{"compound": "Cr(110) deposited on TiSi(210)", "method": "r2SCAN+rVV10", "remark": "this method failed its lab check", "work of separation [J/m²]": 4.09, "work of adhesion (at most twice the metal's surface energy) [J/m²]": 4.09, "contact angle [degrees]": 72}
{"compound": "WS₂(0001) (P6₃/mmc) with a GaAsO₄(0001) (P3₁21) overlayer", "method": "r2SCAN+rVV10", "work of separation [J/m²]": 0.30, "shortest distance across [Å]": 2.81}